{"compound": "MgCd2S3", "space_group": "Cm", "system": "neutral vacancy on the S sublattice (site 2 of 6), supercell of 36 atoms", "method": "r2SCAN meta-GGA", "mean outward shift of the defect site's first shell of neighbours [Å]": -0.112, "largest shift of a host atom [Å]": 1.195}
{"compound": "Cd4Zn3S6Se", "space_group": "R3m", "system": "neutral Se-on-S antisite (site 1 of 6), 42-atom cell", "method": "r2SCAN meta-GGA", "mean outward shift of the defect site's first shell of neighbours [Å]": 0.086, "largest shift of a host atom [Å]": 0.112}
{"compound": "BaPb2I6", "space_group": "R-3m", "system": "neutral vacancy on the I sublattice (site 3 of 3), supercell of 36 atoms", "method": "rVV10", "mean outward shift of the defect site's first shell of neighbours [Å]": -0.121, "largest shift of a host atom [Å]": 1.066}
{"compound": "Cd2Zn2SSe3", "space_group": "Amm2", "system": "neutral vacancy on the Zn sublattice (next to 4 Se), supercell of 32 atoms", "method": "r2SCAN meta-GGA", "mean outward shift of the defect site's first shell of neighbours [Å]": -0.123, "largest shift of a host atom [Å]": 0.174}
{"compound": "CdI3", "space_group": "C2", "system": "neutral vacancy on the I sublattice (site 1 of 4), supercell of 32 atoms", "method": "r2SCAN meta-GGA", "mean outward shift of the defect site's first shell of neighbours [Å]": 1.140, "largest shift of a host atom [Å]": 1.217}
{"compound": "Sc4Ru3Ga", "space_group": "R-3m", "system": "neutral antisite Ru on the Sc sublattice (next to 1 Ga, 7 Ru and 6 Sc), supercell of 32 atoms", "method": "r2SCAN meta-GGA", "mean outward shift of the defect site's first shell of neighbours [Å]": -0.054, "largest shift of a host atom [Å]": 0.117}
{"compound": "Cs2K2ZnSb2", "space_group": "R-3m", "system": "neutral antisite Sb on the Zn sublattice, supercell of 28 atoms", "method": "r2SCAN meta-GGA", "mean outward shift of the defect site's first shell of neighbours [Å]": -0.023, "largest shift of a host atom [Å]": 1.611}
{"compound": "Nb3CN2", "space_group": "P-6m2", "system": "neutral vacancy on the C sublattice, supercell of 48 atoms", "method": "r2SCAN meta-GGA", "mean outward shift of the defect site's first shell of neighbours [Å]": 0.039, "largest shift of a host atom [Å]": 0.043}
{"compound": "ScZrZn2", "space_group": "Fm-3m", "system": "neutral antisite Zr on the Sc sublattice, supercell of 32 atoms", "method": "r2SCAN meta-GGA", "mean outward shift of the defect site's first shell of neighbours [Å]": 0.015, "largest shift of a host atom [Å]": 0.015}
{"compound": "Pt6PdNi8", "space_group": "C2/m", "system": "neutral antisite Ni on the Pt sublattice (site 1 of 2), supercell of 30 atoms", "method": "r2SCAN meta-GGA", "mean outward shift of the defect site's first shell of neighbours [Å]": -0.040, "largest shift of a host atom [Å]": 0.090}